Within the study of adsorption in HSE06 (starting from r2SCAN+rVV10's structures), the PrOs2(0001) surface [P63/mmc, hexagonal] is found to have a hybrid-DFT (HSE06) adsorption energy for *N of -1.21 eV.